DFT results

Within HSE06 hybrid DFT, Ca$_{3}$MgAg$_{2}$ in P4/mmm is found to have a density of electronic states g(E) within roughly 0.4 eV on either side of the Fermi level of 0.622 states/eV per atom.
Within r2SCAN+SOC, V$_{9}$W$_{4}$ in R$\bar{3}$m is found to have a density of electronic states g(E) within roughly 0.4 eV on either side of the Fermi level of 0.794 states/eV per atom.
Within HSE06 hybrid DFT, Ti$_{2}$Ge in Fmmm is found to have a density of electronic states g(E) within roughly 0.4 eV on either side of the Fermi level of 0.736 states/eV per atom.
MoWFe6Si4 in I4/mmm was studied in r2SCAN meta-GGA, where its density of electronic states g(E) within roughly 0.4 eV on either side of the Fermi level equals 0.506 states/eV per atom, its Γ-point frequency of the computational cell's topmost phonon branch equals 463.5 cm^-1 and its mixing enthalpy with respect to P4/mmm WFe$_{3}$Si$_{2}$ and P4/mmm MoFe$_{3}$Si$_{2}$ equals -0.415 meV per atom.
Within HSE06 hybrid DFT, HfNbTaTiC$_{4}$ in P$\bar{1}$ (under biaxial strain of -1.6% in the (100) plane) is found to have a density of electronic states g(E) within roughly 0.4 eV on either side of the Fermi level of 0.225 states/eV per atom, an E(ε) − E(0) of 11.98 meV per atom and a mean in-plane stress (negative in compression) of -11.03 GPa.
A neutral Hf antisite on the Rh site (Hf$_{Rh}$) in Hf$_{4}$RhAu in P4/mmm (24-atom supercell) was studied in DFT (PBEsol), where its density of electronic states g(E) within roughly 0.4 eV on either side of the Fermi level equals 0.839 states/eV per atom.
Within DFT (PBEsol), PdCuTe$_{2}$Se$_{2}$ in P2 (2/2 superlattice) is found to have a density of electronic states g(E) within roughly 0.4 eV on either side of the Fermi level of 0.521 states/eV per atom, a Voigt–Reuss–Hill shear modulus of 25.57 GPa, a Young's modulus E in the Hill approximation of 68.53 GPa, a Poisson's ratio (Hill) of 0.340, a longitudinal sound velocity v$_{l}$ (polycrystalline) of 3.710 km s⁻¹ and a transverse sound velocity v$_{t}$ of the polycrystalline aggregate of 1.826 km s⁻¹.
Within r2SCAN meta-GGA, Pd$_{3}$NiSn$_{6}$ in P2$_{1}$/c is found to have a density of electronic states g(E) within roughly 0.4 eV on either side of the Fermi level of 0.397 states/eV per atom.
Si substituting for Ga (6-fold site) in Ca3Cu2Ga9 in Immm (11.1% Si) was studied in HSE06 hybrid DFT, where its density of electronic states g(E) within roughly 0.4 eV on either side of the Fermi level equals 0.246 states/eV per atom.
tungsten silicide in Pnma (+1.6% equibiaxial strain in (001), other strain components zero) was studied in DFT-LDA, where its density of electronic states g(E) within roughly 0.4 eV on either side of the Fermi level equals 0.106 states/eV per atom, its E(ε) − E(0) equals 10.98 meV per atom and its mean in-plane stress (negative in compression) equals 7.670 GPa.
NpAsTe in P4/nmm was studied in r2SCAN meta-GGA, where its density of electronic states g(E) within roughly 0.4 eV on either side of the Fermi level equals 1.062 states/eV per atom, its spin polarisation of the electronic states near the Fermi level equals 83.42 % and its largest single-site spin moment (m$_{max}$) equals 3.487 μB.
Within r2SCAN meta-GGA, a neutral Bi antisite on the Sc site (Bi$_{Sc}$) (next to 2 Bi, 1 Se and 3 Te) in Sc$_{4}$BiTe$_{2}$Se in P2/m (32-atom supercell) is found to have a density of electronic states g(E) within roughly 0.4 eV on either side of the Fermi level of 0.531 states/eV per atom.